DFT results

At the r2SCAN+rVV10 level, Mo<sub>6</sub>SrTe<sub>8</sub> [R-3, No. 148] shows a volume of 25.5 Å³/atom.
According to DFT (r2SCAN), KCO<sub>2</sub>H [Cmcm, No. 63] has a volume of 13.6 Å³/atom.